r²SCAN+U run on Cs4CaPu3O12 [R-3] finished: absolute value of the spin moment μS at the Pu site (SOC included) = 1.79 μ_B, total spin moment (SOC included) = 5.60 μB per formula unit
r²SCAN run on NiRhPtGe [Fmmm] finished: absolute value of the spin moment μS at the Ni site (SOC included) = 0.54 μ_B, absolute value of the spin moment μS at the Rh site (SOC included) = 0.31 μ_B, total spin moment (SOC included) = 0.85 μB per formula unit
r²SCAN run on U3TiGe5 [P63/mcm] finished: absolute value of the spin moment μS at the U site (SOC included) = 1.85 μ_B, absolute value of the spin moment μS at the Ti site (SOC included) = 0.17 μ_B, total spin moment (SOC included) = 1.87 μB per formula unit
r²SCAN+rVV10 run on NaNp2Cl8 [P-1] finished: absolute value of the spin moment μS at the Np site (SOC included) = 3.09 μ_B, total spin moment (SOC included) = 6.74 μB per formula unit
r²SCAN+U run on Rb2KUBr6 [C2/m] finished: absolute value of the spin moment μS at the U site (SOC included) = 2.67 μ_B, total spin moment (SOC included) = 2.90 μB per formula unit
r²SCAN+rVV10 run on RbGdMnTe3 [Cmcm] finished: absolute value of the spin moment μS at the Gd site (SOC included) = 7.01 μ_B, absolute value of the spin moment μS at the Mn site (SOC included) = 4.26 μ_B
r²SCAN+rVV10 run on CsLiUSe3 [Cmcm] finished: absolute value of the spin moment μS at the U site (SOC included) = 1.86 μ_B
r²SCAN+U+rVV10 run on RbTlFe2Cl8 [C2/m] finished: absolute value of the spin moment μS at the Fe site (SOC included) = 3.90 μ_B
r²SCAN run on CsIrWO6 [Imma] finished: absolute value of the spin moment μS at the Ir site (SOC included) = 0.51 μ_B
r²SCAN+rVV10 run on FeTaNb2Se10 [Pm] finished: absolute value of the spin moment μS at the Fe site (SOC included) = 2.74 μ_B, absolute value of the spin moment μS at the Ta site (SOC included) = 0.22 μ_B, total spin moment (SOC included) = 2.44 μB per formula unit
r²SCAN+rVV10 run on Tl2TcBr6 [Fm-3m] finished: absolute value of the spin moment μS at the Tc site (SOC included) = 2.15 μ_B
r²SCAN+U run on NaPuVCl6 [P-31c] finished: absolute value of the spin moment μS at the Pu site (SOC included) = 4.56 μ_B, absolute value of the spin moment μS at the V site (SOC included) = 2.50 μ_B
r²SCAN+U+rVV10 run on CrNp2Cl8 [C2/m] finished: absolute value of the spin moment μS at the Cr site (SOC included) = 3.45 μ_B, absolute value of the spin moment μS at the Np site (SOC included) = 3.53 μ_B, total spin moment (SOC included) = 3.76 μB per formula unit
r²SCAN+U run on LiTl2CeBr6 [P21/c] finished: absolute value of the spin moment μS at the Ce site (SOC included) = 1.00 μ_B, total spin moment (SOC included) = 0.99 μB per formula unit
r²SCAN run on Li5PuO6 [C2/m] finished: absolute value of the spin moment μS at the Pu site (SOC included) = 1.05 μ_B, total spin moment (SOC included) = 0.97 μB per formula unit
r²SCAN run on NpCo2Si2 [I4/mmm] finished: absolute value of the spin moment μS at the Np site (SOC included) = 3.27 μ_B